Simulation summary

Crystal & Symmetry & Functional & Volume of the unit cell (Z = 8) [Å³] \\
\hline
TiNiSiO5 & Cc & r2SCAN+U & 694.4 \\